Calculated properties

ZrTi₂O (Cmmm)
functional: OFR2
unit cell volume: 116.8 Å³
number of atoms in the cell: 8
volume per atom: 14.60 Å³

Pd₃Fe (Pmmn)
functional: MEAM (force field)
cell volume V: 114.0 Å³
number of atoms in the cell: 8

KPt₂Te₃ (R-3m)
functional: r2SCAN+rVV10
unit cell volume (hexagonal axes): 1056 Å³
number of atoms in the cell: 36
volume per atom: 29.32 Å³

La2Pt4InGa3 (P-4m2)
functional: DFT (r2SCAN)
conventional cell volume: 202.9 Å³
number of formula units Z: 1

ScIn₃O₆ (R3)
functional: MACE-MPA-0 (machine-learned potential)
unit cell volume (hexagonal axes, 30 atoms): 388.0 Å³

Mg₂MnAs₂O₈ (P2₁/c)
functional: PBE+U
unit cell volume (26 atoms): 374.7 Å³

WSTe (P-3m1)
functional: PET-OMAD-S+D3(BJ) (machine-learned potential)
volume of the conventional unit cell: 117.7 Å³
number of formula units Z: 2

MgCdMnO₃ (P3m1)
functional: MACE-MPA-0 (machine-learned potential)
cell volume V (12 atoms): 173.5 Å³